Simulation summary

PSe(001) surface (space group P21/c, no. 14), top layer P, then Se, from the bulk band edges / DFT-HSE06 / surface electron affinity: 3.2 eV
Ag2SbBS4(110) surface (space group Pmn21, no. 31), top layer Sb, then S, from the bulk band edges / DFT-HSE06 / surface electron affinity: 3.8 eV